DFT results

Calculations on Pm-3m CsPbCl3(100) on Fm-3m NiO(100) with r²SCAN+rVV10 yield a work of separation of 0.652 J/m², a shortest distance across of 2.67 Å and an interface dipole of -0.546 eV. With PET-MAD-S 1.6 (machine-learned potential), we obtain for ordered CdS$_{0.875}$Se$_{0.125}$ (#156) a volume of 25.8 Å³ per atom. With r²SCAN, we obtain for PrHo3S6 (P21/m) (at 300 K) a cubic forces at classical thermal displacements percent of harmonic of 17, a four phonon percent of heat carrying phonons scattering of 5 and a tunnelling percent of conductivity of 6. With PBEsol, we obtain for Sn2HfO4 (P42/mbc) a lowest optical phonon at the zone centre (negative if imaginary) of 42.62 cm⁻¹, a mean electronic relative permittivity of 5.507 and a long-wavelength refractive index (mean over directions) of 2.347. With MS2, we obtain for ordered BaAgBiSe$_{0.5}$S$_{2.5}$ (#6) (remark: doubtful: it includes the strain energy of another functional's geometry) a formation energy of -0.94 eV per atom. With r²SCAN, we obtain for 4H-aluminum nitride (#186) an electronic permittivity of 4.24, a lowest optical vibration at Γ of 172 cm⁻¹, a highest vibration at Γ, with the longitudinal shift of 917 cm⁻¹ and a mean frequency of the polar vibrations of 662 cm⁻¹. As measured, AlN (zinc blende, F-43m) has an electronic permittivity of 4.2. Calculations on Ag$_2$GaAl$_6$ (#71) with r²SCAN yield an electrons per atom (filled shells, Ag 4d) of 9.7, a band centre from the Fermi level (filled shells, Ag 4d) of -5.94 eV, an electrons per atom (filled shells, Ga 4s) of 1.2, a band centre from the Fermi level (filled shells, Ga 4s) of -5.76 eV, an electrons per atom (filled shells, Ga 4p) of 2.1 and a band centre from the Fermi level (filled shells, Ga 4p) of -4.49 eV. Calculations on NbVTa$_2$ (#225) with r²SCAN yield a formation energy of 0.05 eV per atom. Calculations on GdZn$_3$N$_3$ (#194) with r²SCAN shifted to the HSE06 gap yield a calculated onset above band gap of 0.03 eV, an onset of direct absorption at 10 per μm of 3.29 eV, a direct absorption at 589 nm of 3.0 per μm and an efficiency of an ideal solar cell 0.5 μm thick by direct absorption of 25.1 %. With r²SCAN, we obtain for Hf$_2$InC (hafnium indium carbide) (#160) a states at Fermi level with spin-orbit coupling of 0.22 per eV per atom. Calculations on Sr$_5$Ga$_2$N$_4$ (#64) (for T = 300 K) with r²SCAN yield a cubic forces at classical thermal displacements percent of harmonic of 21, a four phonon percent of heat carrying phonons scattering of 9 and a tunnelling percent of conductivity of 8. Calculations on Mo3Co3Ni2 (Pmm2) with SevenNet-l3i5 (machine-learned potential) yield a lowest optical phonon at the zone centre (negative if imaginary) of -71.03 cm⁻¹. Calculations on the BaAgScTe$_3$ (011) surface (#63) with r²SCAN yield a surface energy of 0.36 J/m². Calculations on NaBC (P63/mmc) (+3% biaxial strain in the (0001) plane, other dimensions held) with r²SCAN yield an energy relative to the unstrained cell of 28.50 meV/atom and a mean in-plane stress, positive in tension of 15.05 GPa. With r²SCAN+U, we obtain for MgZnNiTi$_3$O$_9$ (#143) an elastic constant (C15) of -0.6 GPa. Calculations on a H interstitial defect in LaAgOTe (#129) (at the allowed chemical potentials that minimize its formation energy) with r²SCAN with HSE06 band edges (remark: further charges may be stable) yield a formation energy with Fermi level at valence band top (charge +1) of 1.04 eV and a formation energy with Fermi level at valence band top (charge -1) of 3.12 eV. With HSE06, we obtain for ordered BeCd$_{0.5}$Zn$_{0.5}$Te$_2$ (#156) a lowest optical phonon at the zone centre (negative if imaginary) of 30.30 cm⁻¹. With r²SCAN, we obtain for NiAgAu$_2$ (#123) a resistivity times mean free path along worst axis of 29.9 ×10⁻¹⁶ Ω m². With r²SCAN, we obtain for ScTi2Sb (Cmcm) (remark: The state that began with all its spins parallel has lost its moments, and lies 4.0 meV per spin above this order in r2SCAN, which is far less than parallel spins do in the model. So its spins don't follow the model, and none of these values can be relied on) a Curie Weiss temperature of -437 K. With r²SCAN, we obtain for RhAu$_4$ (#87) a permittivity at 633 nm (ε1) of -7.2 and a permittivity at 633 nm (ε2) of 32. With r²SCAN, we obtain for V$_4$CN (#14) an elastic constant (C11) of 494 GPa, an elastic constant (C12) of 154 GPa, an elastic constant (C13) of 152 GPa, an elastic constant (C22) of 461 GPa, an elastic constant (C23) of 162 GPa and an elastic constant (C33) of 493 GPa. Calculations on the Ge (111)/ErZn$_{12}$ interface with r²SCAN yield an interface energy of 0.77 J/m². Calculations on AlB2-type MgB2 (P6/mmm) (at 600 K) with r²SCAN yield a median free path (heat carriers) of 8.0 nm, a median speed (heat carriers) of 6.9 km/s and a median lifetime (heat carriers) of 1.4 ps. Calculations on CaCo$_2$ (#227) with r²SCAN yield a nearest neighbours (Co–Co) of 2.55 Å and a nearest neighbours (Ca–Co) of 2.99 Å.